r²SCAN + SOC run on Li8CeO6 [R-3], holes finished: thermoelectric power at 300 K and a carrier density of 1e+18 cm⁻³ = 748 μV/K, thermoelectric power at 300 K and a carrier density of 1e+19 cm⁻³ = 550 μV/K, thermoelectric power at 300 K and a carrier density of 1e+20 cm⁻³ = 352 μV/K, thermoelectric power at 300 K and a carrier density of 1e+21 cm⁻³ = 159 μV/K
r²SCAN+rVV10 run on TiOF2 [C2221], at 300 K finished: median v_g of heat-carrying phonons along the direction of lowest κ = 1.9 km s⁻¹, median lifetime of phonons carrying heat along the worst-conducting direction = 11 ps
r2SCAN run on ZnSiTeO6 [P-31c], at T = 600 K finished: median mean free path of heat carriers = 12 nm, median velocity of the phonons responsible for heat conduction = 3.6 km s⁻¹, median relaxation time τ of the heat carriers = 3.1 ps
r2SCAN run on CaPd3P [Aea2], (111) surface, ending in P over P and Ca2Pd3 and, on the other side, ending in Ca2Pd2 over Pd finished: avg. surface energy γ_s = 1.20 J/m², mean direction-averaged surface stress (tensile positive) = 1.2 N/m
r²SCAN with HSE06 band edges run on MgGa2SiN4 [I-42m], vanadium-on-Mg substitution finished: zero-phonon line energy E_ZPL for capture of an electron by the defect with charge +2 = 2.74 eV, relaxation energy for electron capture in charge state +2 = 0.60 eV, average phonon energy for electron capture in charge state +2 = 83 meV, lower bound on the HR factor for electron capture at charge +2 = 7.2, classical ΔE_b for nonradiative electron capture at charge +2 = 1.90 eV, emission peak energy for radiative electron capture in charge state +2 = 2.14 eV
r²SCAN+rVV10 run on MnFeSe2 [P-4m2] finished: convex hull distance ΔE_hull = 87 meV per atom, cohesive energy (E_coh) = 4.02 eV atom⁻¹, crystal density = 5.06 g cm⁻³
r²SCAN with HSE06 band edges run on Hf3Y–amorphous hafnium silicate interface (remark: a learned potential made the glass; doubtful) finished: barrier height Φ_Bp = 5.077 eV
PBEsol run on ZnPt5 [C2/m] finished: electronic density of states near the Fermi level (within about 0.2 eV) = 1.034 states/eV per atom, Voigt–Reuss–Hill shear modulus = 73.61 GPa, aggregate Young's modulus Y (VRH) = 201.6 GPa, Poisson's ratio (Hill) = 0.370, longitudinal wave velocity of the polycrystalline aggregate = 4.268 km s⁻¹, S-wave velocity of the polycrystalline material = 1.940 km s⁻¹
r²SCAN + SOC run on hexagonal WO3 [P6/mmm] (remark: The undoped crystal's own electrons and holes change the coefficient by 10 μV/K or more up to 10¹⁸ per cm³ at 600 K and up to 10¹⁹ at 900 K, and the second set's often at heavier doping and lower temperature too. Those values, of which some even have their sign reversed, hang on the gap, and on giving electrons and holes the same relaxation time. r2SCAN usually makes a gap too narrow. HSE06 gives these bands a gap of 1.68 eV) finished: intrinsic Seebeck coefficient along the a axis at 600 K = -588 μV/K, intrinsic Seebeck coefficient along the a axis at 900 K = -411 μV/K, undoped c-axis Seebeck coefficient at 600 K = -604 μV/K, undoped c-axis Seebeck coefficient at 900 K = -416 μV/K
r2SCAN run on Y2MgRh4P3 [P-4m2] finished: bulk resistivity times mean free path along the axis where the product is largest = 24.6 ×10⁻¹⁶ Ω m²
r2SCAN run on GeSi3C6 [Cm], at 10 GPa finished: longest Si bond length in the first coordination shell = 1.917 Å, volume change = -4.218 %
r²SCAN+U run on cobaltkieserite (CoSO4·H2O) finished: mean Bader charge on cobalt atoms = 1.51 e, mean Bader charge on hydrogen atoms = 0.65 e, mean Bader charge on sulfur atoms = 4.10 e, mean Bader charge on oxygen atoms = -1.38 e
r²SCAN shifted to the HSE06 gap run on Al4CO4 [Cmc2_1] finished: absorption threshold for vertical transitions at α = 1 μm⁻¹ = 5.41 eV, calculated absorption threshold measured from the band-gap energy = 0.23 eV, absorption threshold for vertical transitions at α = 10 μm⁻¹ = 6.10 eV, absorption coefficient at 589 nm from direct transitions = 0.00 per μm, photovoltaic efficiency limit of a 0.5 μm film from direct optical transitions = 0.0 %
r²SCAN + SOC run on Sn2O3 [C2/m], electrons finished: thermoelectric power at 300 K and a carrier density of 1e+18 cm⁻³ = -424 μV/K, thermoelectric power at 300 K and a carrier density of 1e+19 cm⁻³ = -232 μV/K, thermoelectric power at 300 K and a carrier density of 1e+20 cm⁻³ = -79 μV/K, thermoelectric power at 300 K and a carrier density of 1e+21 cm⁻³ = -39 μV/K
PBEsol run on InAlB2P4 [Pm] finished: B_0 = 96 GPa
r²SCAN+rVV10 run on KTlPaI6 [P-31c] finished: electron occupation of the 5f subshell per protactinium atom = 1.8, VBM-referenced center of mass of the occupied Pa 5f partial DOS = -0.91 eV, electron occupation of the 5p subshell per iodine atom = 5.3, VBM-referenced center of mass of the occupied I 5p partial DOS = -2.53 eV
LDA run on TaTe2 [P-6m2], two-dimensional crystal, 4 monolayers (remark: doubtful) finished: cleavage energy = 0.50 J/m²
r²SCAN+U run on VP4O12 [P2_1] finished: net magnetic moment μ = 0.06 μB/atom
r²SCAN+rVV10 run on SrRu4Bi12 [Im-3] finished: calculated band gap with SOC = 0.00 eV
G0W0+BSE run on K2ZrTiO6 [Cm] finished: ground-state direct-exciton binding energy = 1.014 eV, lowest optically allowed excitonic transition energy = 3.586 eV, refractive index at λ = 589 nm from the Bethe–Salpeter equation = 2.019
r2SCAN run on rhombohedral SmOF, self-trapped hole (STH) finished: trapping energy = 0.76 eV, E_t − E_v = 2.28 eV, strain energy of the distorted lattice = 1.52 eV, migration barrier = 0.13 eV
r2SCAN run on Ca3AlP3 [Pnma], at 600 K finished: phonon thermal conductivity along the a axis = 1.2 W m⁻¹ K⁻¹, b-axis lattice thermal conductivity = 2.6 W m⁻¹ K⁻¹, κ_lat (c axis) = 1.3 W m⁻¹ K⁻¹
r2SCAN run on La2Ni6ZnGe [C2/m] finished: orbital-resolved DOS at E_F for La 5d (eV⁻¹ per La atom) = 0.51, orbital-resolved DOS at E_F for La 4f (eV⁻¹ per La atom) = 0.057, orbital-resolved DOS at E_F for Ni 3d (eV⁻¹ per Ni atom) = 0.54, orbital-resolved DOS at E_F for Zn 3d (eV⁻¹ per Zn atom) = 0.017, orbital-resolved DOS at E_F for Ge 4s (eV⁻¹ per Ge atom) = 0.045, orbital-resolved DOS at E_F for Ge 4p (eV⁻¹ per Ge atom) = 0.62
SevenNet-l3i5 (machine-learned potential) run on CdIn4Sb4Se [R3m] finished: B_0 = 39 GPa